Simulation summary

With r2SCAN+rVV10, we obtain for Fm-3m NaBr(100) on I4/mmm Sm2O2Te(103) a separation work of 0.711 J m-2, a shortest nearest-neighbor distance across the interface of 2.32 Å and an interfacial dipole energy of -0.711 eV.

Calculations on the interface between Ag(111) and Sc-terminated aluminium diboride-type ScB2(0001) with r2SCAN+rVV10 yield an ideal work of separation (W_sep) of 2.85 J m-2, a W_ad (capped at 2γ_metal) of 2.48 J m-2, an equilibrium wetting angle θ_eq of 0 degrees and an interfacial separation of 2.56 Å.

With r2SCAN+rVV10, we obtain for hexagonal Zn(0001) deposited on monoclinic Ta6S(001) a separation work of 3.84 J m-2, a shortest nearest-neighbor distance across the interface of 2.57 Å and a work function difference (Zn minus Ta6S) of 0.59 eV.

With r2SCAN+rVV10, we obtain for the interface between Rh(001) and tugarinovite-type MoO2(100) (remark: this method failed its lab check) an ideal work of separation (W_sep) of 2.49 J m-2, a W_ad (capped at 2γ_metal) of 2.49 J m-2 and an equilibrium wetting angle θ_eq of 101 degrees.